Simulation summary

Task: estimate the r2SCANh result for calcium silver zinc oxide (Ca₇AgZn₈O₁₆) in Pmn2₁ (remark: the magnetic order is undecided).
Answer: total spin moment 1.00 μB/formula unit

Q: What does AM05 give for calcium zinc vanadium oxide (CaZnVO₄) in Imma (remark: another spin order may be lower)?
A: The total spin moment per formula unit is 1.00 μB.

Task: estimate the r2SCAN result for NiAs-type PtSn in P6₃/mmc.
Answer: magnetic moment 0.00 μB per formula unit

Task: estimate the r2SCAN+rVV10 result for Ca2Ga2SeS4 in P-3m1.
Answer: total spin moment 0.00 μB/formula unit